Computed values

At the MACE-MPA-0 (machine-learned potential) level, tetragonal Cu3W [I4/mmm] shows an energy of formation of 0.44 eV/atom. At the r²SCAN with HSE06 band edges level, a Bi vacancy defect in orthorhombic TaBiO4 shows a zero phonon line (electron capture at charge +1) of 3.13 eV, a relaxation energy (electron capture at charge +1) of 1.68 eV, a mean phonon energy (electron capture at charge +1) of 89 meV, a classical barrier to nonradiative capture (electron capture at charge +1) of 0.32 eV, an emission peak if radiative (electron capture at charge +1) of 1.46 eV and an emission width at 300 K (electron capture at charge +1) of 0.94 eV. According to DFT (r2SCAN), hexagonal AlSrSi [P-6m2] has a quadrupole coupling size (Al) of 2.29 MHz, a highest NQR line (Al) of 0.686 MHz, a field gradient Vzz (Si) of 0.11 ×10²¹ V/m² and a field gradient's asymmetry (Si) of 0.00. At the r²SCAN+rVV10 level, orthorhombic LiCsO [Cmce] shows a mean Bader charge (Cs) of 0.72 e, a mean Bader charge (Li) of 0.87 e and a mean Bader charge (O) of -1.59 e.